[PBEsol on HSE06 bands] β-trisilicon tetranitride, electrons as charge carriers: density of states mass of all valleys at 300 K = 0.73 m_e, effective density of states at 300 K = 1.6 ×10¹⁹ per cm³, modelled Seebeck coefficient at 1e18 per cm3 at 300 K = -400 μV/K, modelled highest power factor at 300 K = 13 μW/(cm K²), electronic permittivity = 3.80, static permittivity = 7.7